{"formula": "HoAgTe2", "sg": "P-421m", "xc": "r2SCAN and r2SCAN+rVV10", "no": 3.193, "refractive index nc (E ∥ c)": 3.059}